Q: What does DD-r2SCANH with spin-orbit coupling give for CaGeO3 (P21/c)?
A: The offset of the lowest direct gap above the band gap computed with DD-r²SCANH is 0.00 eV.